Ga2PdY [Cmcm] was studied in isotropic Eliashberg theory in r2SCAN, where its T_c (iso. Eliashberg, r2SCAN) equals 0.1 K.
Within r2SCAN, FeIrNi4 [Cmmm] is found to have a C44 of 148 GPa, a C55 of 161 GPa and a C66 of 145 GPa.
Se on S's site in ottemannite Sn2S3 [Pnma] (site 4c at 0.28 0.25 0.71, in the growth that favours it most) was studied in r2SCAN+rVV10 with HSE06 band edges, where its E_f(q = +2, E_F = E_VBM) equals 0.59 eV, its E_f(q = +1, E_F = E_VBM) equals 0.18 eV, its E_f(q = 0, E_F = E_VBM) equals 0.05 eV and its E_f(q = -2, E_F = E_VBM) equals 2.99 eV.
Within r2SCAN+U+rVV10, GeO6Ti2 [P-31m] is found to have a mass per unit volume of 5.02 g/cc and an energy relative to competing phases of 132 meV per atom.
Zr2Ti2N3 [C2/m] was studied in r2SCAN, where its mean net atomic charge of Zr from Bader analysis equals 1.68 e, its mean net atomic charge of Ti from Bader analysis equals 1.23 e and its mean net atomic charge of N from Bader analysis equals -1.94 e.
Within r2SCAN, Hf2Ni9Ta [P4/mmm] is found to have a Drude plasma frequency of 2.10 eV, an rms Fermi velocity ⟨v_F²⟩^(1/2) of 1.53 ×10⁵ m/s, a ρ_0 × λ of 21.4 ×10⁻¹⁶ Ω m², a minimum plasma frequency of 1.77 eV, a plasma frequency along the direction where it is highest of 2.25 eV and a product of bulk resistivity and mean free path (ρ_0λ) along the optimal axis of 18.8 ×10⁻¹⁶ Ω m².
Within r2SCAN+U+rVV10 shifted to the HSE06 gap, FHNiO [R3m] is found to have a refractive index in the long-wavelength limit of 1.61, a high-frequency dielectric constant of 2.58, an index of refraction at 589 nm of 1.62, a zero-frequency electronic birefringence Δn(0) of 0.014, a birefringence (λ = 589 nm) of 0.018 and an Abbe number of 60.
Pt7Zn [Fm-3m] was studied in MS2 (remark: doubtful), where its electronic DOS in a window of about ±0.2 eV centered on the Fermi energy equals 1.025 states/eV per atom.
Cu4Pd5Pt2 [C2/m] was studied in r2SCAN, where its spectral width of the indefinite-permittivity range equals 0.00 eV and its average interband dielectric loss factor ε″ over the 800–2500 nm band equals 62.
V2AlC on Ge(001) was studied in r2SCAN, where its γ_int equals 0.85 J m⁻².
CsF6HgRb2 [P21/c] was studied in r2SCAN, where its Hg-site μ_spin magnitude (incl. SOC) equals 0.33 Bohr magnetons.
perovskite CaH3Ni was studied in r2SCAN, where its electron occupation of the 3d subshell per nickel atom equals 9.0, its barycentre of the filled part of the Ni 3d band referenced to the Fermi energy equals -2.21 eV, its electron occupation of the 1s subshell per hydrogen atom equals 1.4 and its barycentre of the filled part of the H 1s band referenced to the Fermi energy equals -6.21 eV.
A (100) film of Rh2AgSn2 (about 11 Å thick (on the ordered crystal's own axes), with Pd for the outermost Rh) was studied in r2SCAN, where its electronic DOS in a window of about ±0.2 eV centered on the Fermi energy equals 0.463 states/eV per atom.
Within r2SCAN, C5HfTi4 [C2/m] is found to have a minimum interatomic distance of 2.130 Å.
Within r2SCAN, the (100) face of Ge15O48RuTi8 [P1] (remark: may be polar) is found to have a specific surface energy of 0.6 J m⁻².
Within r2SCAN, Ge6Os7Yb4 [Im-3m] is found to have a shear modulus of elasticity of 95.8 GPa, an E-modulus of 244 GPa, a Poisson's ratio of 0.27, a mass per unit volume of 14.4 g/cc, a hydrostatic bulk modulus of 178 GPa and a universal anisotropy factor A_U of 0.00.
Mg2(SeO3)F2 [Pnma] was studied in r2SCAN, where its F-site V_zz equals -3.73 ×10²¹ V/m² and its EFG asymmetry parameter η at the F site equals 0.41.
La6SbSi2Te3 [C2/m] was studied in r2SCAN+rVV10, where its calculated VBM–CBM gap equals 0.0 eV.
As4Ca3In2 [C2/c] was studied in r2SCAN+rVV10 shifted to the HSE06 gap, where its calculated blueshift of the absorption onset from the bandgap equals 0.24 eV, its direct absorption onset at α = 10 μm⁻¹ equals 2.35 eV, its direct-transition absorption coefficient α(589 nm) equals 5.0 per μm and its theoretical maximum power conversion efficiency of a 0.5 μm thick solar cell from direct absorption equals 26.9 %.
Within GLLB-SC, AlGaS4Zn [I-4] (2 GPa) is found to have a m_e* of 0.32 m_0.
CsHg2 [Imma] was studied in r2SCAN, where its mercury 5d density of states at the Fermi energy per eV per mercury atom equals 0.003.
Al3GaInP6Sc [P3] was studied in PBEsol, where its direction-averaged hole mass m_h (harmonic mean) equals 0.742 m_0, its modulus of rigidity (Hill average) equals 28.57 GPa, its E_VRH equals 76.41 GPa, its highest phonon frequency at q = 0 for the cell used in the calculation equals 405.2 cm⁻¹, its ΔE_mix vs. P31m In2GaAl3P6 and P31m Sc2GaAl3P6 equals 2.274 meV per atom and its Poisson's ratio (Voigt–Reuss–Hill average) equals 0.337.
Within r2SCAN, a self-trapped electron in Mg4HgS5 [R3m] (remark: no self-trapped carrier was found) is found to have a trapping energy E_trap of 0.00 eV.
PbC2O4 [C2/c] (+1.6% biaxial strain in the (010) plane) was studied in r2SCAN+rVV10 (remark: doubtful), where its m_e* equals 3.23 m_0.
Within HSE06, CTe5Ti4 [C2/m] is found to have a calculated VBM–CBM gap of 0.0 eV.
Within HSE06, a B_Si center in a-O0.4545Si0.3636N0.1818 (remark: this method failed its lab check in oxides; a learned potential made the glass; HSE06 spreads holes too much in silica; the carrier often lies away from the defect) is found to have a standard deviation over sites of the 0/-1 transition level above the valence band edge of 0.50 eV.
cascandite (CaHO9ScSi3) was studied in r2SCAN shifted to the HSE06 gap, where its n (λ = 589 nm, E at 25° to c) equals 1.65, its refractive index at 589 nm in a direction 28° from the a axis equals 1.67 and its RI at 589 nm (vibration direction 13° from b) equals 1.69.
Ca3La2Si4 [P21/c] was studied in r2SCAN, where its pressure derivative of the band gap equals -15.3 meV/GPa, its calculated change in band gap per unit volumetric strain equals 0.81 eV, its calculated a_V (lowest direct gap) equals 1.11 eV and its hydrostatic bulk modulus equals 52.7 GPa.
When ZnS (phase not stated) is measured, the band gap is 3.54 eV (298 K). Within r2SCAN, 54R-ZnS [R3m] is found to have a calculated VBM–CBM gap of 2.7 eV.
GeRh2Zr2 [C2/c] was studied in r2SCAN, where its Im ε_inter at ħω = 0.5 eV equals 74, its Im ε_inter at ħω = 0.75 eV equals 52, its Im ε_inter at ħω = 1 eV equals 42, its Im ε_inter at ħω = 1.25 eV equals 33, its Im ε_inter at ħω = 1.5 eV equals 30 and its Im ε_inter at ħω = 2 eV equals 24.
Within r2SCAN, Pb2CdTeO6 [C2/c] (at 300 K) is found to have a cubic force at classical thermal amplitudes (% of harmonic) of 15, a four-phonon percentage of the total scattering rate of heat-carrying phonons of 14 and a percentage of κ_lat carried by phonon coherences of 33.
AlMgPd2Sr [I-4m2] was studied in r2SCAN, where its Im ε_inter at ħω = 3 eV equals 6.1 and its Im ε_inter at ħω = 5 eV equals 3.1.